DFT results

crystal  symmetry  method  result
CoGdTeO6  P-31c  r2SCAN+U  average Bader volume of Gd 14.9 Å^3; average Bader volume of Co 7.2 Å^3; average Bader volume of Te 8.4 Å^3; average Bader volume of O 13.1 Å^3
Ga2Zn2Mg2Sr  R-3m  r2SCAN meta-GGA  average Bader volume of Sr 20.8 Å^3; average Bader volume of Mg 7.6 Å^3; average Bader volume of Zn 23.7 Å^3; average Bader volume of Ga 32.5 Å^3
La2Cu3Ga4Ge  P-4m2  r2SCAN meta-GGA  average Bader volume of La 22.0 Å^3; average Bader volume of Cu 16.7 Å^3; average Bader volume of Ga 17.9 Å^3; average Bader volume of Ge 21.0 Å^3
NpCd2TlO6  R3  r2SCAN meta-GGA  average Bader volume of Tl 25.0 Å^3; average Bader volume of Cd 15.2 Å^3; average Bader volume of Np 13.5 Å^3; average Bader volume of O 14.5 Å^3
Fe2MoGe3  Pmc21  r2SCAN meta-GGA  average Bader volume of Mo 15.4 Å^3; average Bader volume of Fe 12.0 Å^3; average Bader volume of Ge 16.0 Å^3
TaCu2Au3  P4/mmm  r2SCAN meta-GGA  average Bader volume of Ta 14.4 Å^3; average Bader volume of Cu 11.1 Å^3; average Bader volume of Au 18.7 Å^3
MgK2CsF5  Immm  r2SCAN meta-GGA  average Bader volume of Cs 33.1 Å^3; average Bader volume of K 19.1 Å^3; average Bader volume of Mg 4.5 Å^3; average Bader volume of F 15.6 Å^3
Sr2Ir2ZnGa  Ibam  r2SCAN meta-GGA  average Bader volume of Sr 20.2 Å^3; average Bader volume of Ir 32.9 Å^3; average Bader volume of Zn 14.2 Å^3; average Bader volume of Ga 13.9 Å^3
SrHfO3  R-3c  r2SCAN meta-GGA  average Bader volume of Sr 16.5 Å^3; average Bader volume of Hf 9.7 Å^3; average Bader volume of O 14.1 Å^3
Tm2H4S  R-3m  r2SCAN meta-GGA  average Bader volume of Tm 13.3 Å^3; average Bader volume of H 7.1 Å^3; average Bader volume of S 23.0 Å^3
Zn5Ag2Pd  I4/mmm  r2SCAN meta-GGA  average Bader volume of Pd 17.9 Å^3; average Bader volume of Ag 17.3 Å^3; average Bader volume of Zn 13.1 Å^3
Ga3Ti4  P63/m  r2SCAN meta-GGA  average Bader volume of Ti 13.1 Å^3; average Bader volume of Ga 19.8 Å^3